DFT results

MgZrNi2Sb2 (space group #122) by r2SCAN meta-GGA -> magnetic moment 0.00 μB/formula unit
RbTi3TaSi6As2 (space group #38) by r2SCAN meta-GGA -> total spin moment 0.00 μB/formula unit
LiNbO3-type magnesium metastannate by HSE06 hybrid DFT -> net moment 0.00 μB/formula unit
Na2NbF7 (sodium heptafluoroniobate(V)) (space group #5) by DFT (PBE) -> total magnetic moment 0.00 μB per formula unit
Ba2SbH (space group #129) by r2SCAN+rVV10 -> total magnetic moment 0.00 μB per formula unit
V4Se7S (space group #156) by r2SCAN+D3(BJ) (remark: another spin order may be lower) -> net magnetic moment 4.37 μB per formula unit
MgAl2Te4 (space group #166) by rev-vdW-DF2 -> net magnetisation 0.00 μB per formula unit
PbCo3Mn4O12 (space group #148) by r2SCAN meta-GGA (remark: another spin order may be lower) -> magnetic moment 21.0 μB/formula unit
K2(H2SO4)(HSO4)2 (space group Fdd2) by r2SCAN+rVV10 -> total magnetic moment per formula unit 0.00 μB
Eu3SnSeTe3 (space group #160) by r2SCAN meta-GGA (remark: another spin order may be lower) -> magnetic moment 21.00 μB/formula unit
ZnAlAsS (space group R3m) by HSE06 hybrid DFT -> net moment 0.00 μB/formula unit
NaNbO3 (sodium metaniobate) (space group #33) by r2SCANh -> magnetic moment 0.00 μB per formula unit
Pb4Er4HgSe11 (space group #12) by r2SCAN meta-GGA (remark: 4f moments left out) -> net magnetisation 0.00 μB per formula unit
Mg2Si2As3P (space group #5) by r2SCAN meta-GGA -> net magnetic moment 0.00 μB/formula unit
NaLiTl2Te4 (space group #121) by HSEsol -> net magnetic moment 0.00 μB/formula unit
SnGeSe3 (space group #36) by r2SCAN meta-GGA -> total spin moment per formula unit 0.00 μB
dolomite-type barium titanium borate (space group #148) by r2SCANh -> net magnetic moment 0.00 μB/formula unit
LiGe2As3 (space group #9) by r2SCAN meta-GGA -> total magnetic moment 0.00 μB/formula unit
VPd3 (space group #221) by MS1 (remark: other calculations of this phase find no net moment) -> total spin moment 1.35 μB/formula unit
Mn2Fe(CN)6 (space group P-31m) by r2SCAN meta-GGA -> net magnetic moment 0.00 μB/formula unit
Li2NiNpO6 (space group #1) by r2SCAN+U -> net moment 1.0 μB/formula unit
ScMoCl6 (space group P2/m) by r2SCAN+rVV10 -> total spin moment 0.00 μB per formula unit
Cs2CaOsH6 (space group #225) by r2SCAN+rVV10 -> total spin moment per formula unit 0.00 μB
Si8C3F22 (space group C2) by rev-vdW-DF2 -> M_tot per f.u. 0.00 μ_B
NbFe7Co24 (space group #221) by r2SCAN meta-GGA -> net magnetisation 60.74 μB per formula unit
Fe4CdB4Pb (space group #65) by DFT (PBE) (remark: another spin order may be lower) -> net magnetic moment 4.46 μB/formula unit
VHfZrNbO8 (space group #82) by AM05 (remark: another spin order may be lower) -> magnetic moment 2.00 μB per formula unit
GdY2Ag3In3 (space group #38) by DFT (PBEsol) (remark: another spin order may be lower) -> magnetic moment per formula unit 7.10 μB
Mn2O3 (manganic oxide) (space group #167) by DFT (PBEsol) -> net moment per formula unit 0.00 μB
Ti3Nb2Au3C4 (space group #194) by DFT (PBEsol) -> total spin moment 0.00 μB/formula unit
NbSeOF7 (space group #62) by r2SCAN+rVV10 -> magnetic moment 0.00 μB/formula unit
La5AsSe4 (space group #139) by r2SCAN+rVV10 -> total magnetic moment 0.00 μB per formula unit